Simulation summary

1. orthorhombic Al2MoO10Se2 [Pnma]: r2SCAN meta-GGA electron density of states mass 14 m_e, effective density of conduction states at 300 K 1.3e+21 per cm³, distance to the next conduction band 0.00 eV, hole mass 3.9 m_e, hole density of states mass 3.8 m_e, effective density of valence states at 300 K 1.9e+20 per cm³